First-principles data

formula	system	functional	remark	E_f (q = +3) [eV]	E_f (q = +2) [eV]	E_f (q = +1) [eV]	E_f (q = 0) [eV]	E_f (q = -1) [eV]
amorphous ZrO2	interstitial Au, mean over sites, Fermi level at the valence band's top, against fcc Au	DFT-r2SCAN	the same calculation in HSE06 failed its lab check; a learned potential made the glass	-1.16	-0.11	0.44	3.44	5.68